Calculated properties

HSE06 hybrid DFT run on B-type Sc2O3, Mn substituting for Sc (MnSc), crystallographic site 4i, (x, y, z) = (0.47, 0, 0.18) finished: charge-state transition level (+2/+1) referenced to the VBM = 0.12 eV, charge-state transition level (+2/+1) under the CBM = 5.11 eV, charge-state transition level (+1/0) referenced to the VBM = 2.03 eV, charge-state transition level (+1/0) under the CBM = 3.20 eV, charge-state transition level (0/−1) referenced to the VBM = 2.95 eV, charge-state transition level (0/−1) under the CBM = 2.28 eV
r2SCAN with HSE06 band edges run on K2TeO3 in P-3, Nb on Te's site finished: charge-state transition level (+1/0) referenced to the VBM = 3.75 eV, charge-state transition level (+1/0) under the CBM = 1.01 eV, charge-state transition level (0/−1) referenced to the VBM = 3.96 eV, charge-state transition level (0/−1) under the CBM = 0.80 eV
HSE06 hybrid DFT run on Rb2Hg2SnTe4 in C2/m, monoclinic, H interstitial (H(i)) (remark: further charges may be stable) finished: charge-state transition level (+1/−1) referenced to the VBM = 0.71 eV, charge-state transition level (+1/−1) under the CBM = 0.03 eV
r2SCAN with HSE06 band edges run on chalcopyrite AgAlS2 in I-42d, tetragonal, Cr substituting for Al (CrAl) finished: charge-state transition level (+1/0) referenced to the VBM = 1.05 eV, charge-state transition level (+1/0) under the CBM = 2.11 eV, charge-state transition level (0/−1) referenced to the VBM = 2.08 eV, charge-state transition level (0/−1) under the CBM = 1.07 eV
r2SCAN+rVV10 with HSE06 band edges run on 2H-WSe2 in P63/mmc, interstitial W finished: charge-state transition level (−1/−2) referenced to the VBM = 1.25 eV, charge-state transition level (−1/−2) under the CBM = 0.25 eV
HSE06 hybrid DFT run on ordered Ga0.5Al1.5O3 in P-1, triclinic, O self-interstitial (O(i)) (remark: further charges may be stable) finished: charge-state transition level (0/−1) referenced to the VBM = 3.23 eV, charge-state transition level (0/−1) under the CBM = 2.57 eV, charge-state transition level (−1/−2) referenced to the VBM = 3.39 eV, charge-state transition level (−1/−2) under the CBM = 2.42 eV
HSE06 hybrid DFT run on Si2ON2 in Cmc2_1, orthorhombic, Ta interstitial (Ta(i)) finished: charge-state transition level (+4/+3) referenced to the VBM = 0.09 eV, charge-state transition level (+4/+3) under the CBM = 6.50 eV, charge-state transition level (+3/+2) referenced to the VBM = 1.95 eV, charge-state transition level (+3/+2) under the CBM = 4.63 eV
DD-RSH-CAM run on ordered CaSe0.2S0.8 in C2/m, monoclinic, Se self-interstitial (Se(i)) finished: charge-state transition level (+2/+1) referenced to the VBM = 0.67 eV, charge-state transition level (+2/+1) under the CBM = 3.32 eV, charge-state transition level (+1/0) referenced to the VBM = 0.76 eV, charge-state transition level (+1/0) under the CBM = 3.24 eV